Computed values

compound	symmetry	expt.	functional	remark	result
Ba₄OCl₆	P6₃mc, no. 186	density 3.98 g/cm³ (single crystal, directly measured density, direct density measurement)	r2SCAN+rVV10	-	energy above the hull (EAH) 0.0 meV/atom; atomization energy per atom 4.84 eV per atom; mass per unit volume 4.01 g/cm³
RbICl₆	C2/c, no. 15	-	r2SCAN+rVV10	-	VB1–VB2 splitting 0.16 eV
Rh₂GeAs	Pmn2₁, no. 31	-	r2SCAN meta-GGA	-	K0 179 GPa
4H-SiC channel with an amorphous Ta₀.₈Zr₀.₂O₂.₄ dielectric	-	-	r2SCAN with hybrid band edges	a learned potential made the glass	hole tunneling barrier 2.036 eV